DFT results

MACE-MPA-0 (machine-learned potential) run on NbCu5 (Cmmm) finished: minimum optical phonon frequency ω_min at the Γ point (imaginary modes negative) = -60.54 cm-1
r2SCAN run on Y₃(SeO₃)₄F (P6₃, #173), temp. 300 K finished: wavenumber below which modes carry 50% of the heat in a polycrystal with 100 nm grains = 41 cm-1, wavenumber below which modes carry 90% of the heat in a polycrystal with 100 nm grains = 178 cm-1
r2SCAN run on NaCuRhF6 (P42nm) finished: calculated smallest direct band-gap energy Eg,dir = 0.63 eV
r2SCAN+U shifted to the HSE06 gap run on Sr2NiMoO6 (I4/m) finished: refractive index for 589 nm light polarised normal to the c axis = 2.37, n (E ∥ c, λ = 589 nm) = 2.36
r2SCAN run on ZrTiZn2 (P4/mmm) finished: imaginary part of the interband dielectric function at 3 eV = 14, imaginary part of the interband dielectric function at 5 eV = 6.0
HSE06 run on Pb₂ZrTiN₄ (P4mm, #99) finished: volume per atom = 15.2 Å³ per atom
AFQMC run on CsSiO6I (P312) finished: atomization energy per atom = 4.094 eV per atom
LDA run on Li₂CdSiS₂Se₂ (Fmm2, #42) (remark: doubtful) finished: directionally averaged hole effective mass (harmonic mean) = 0.950 mₑ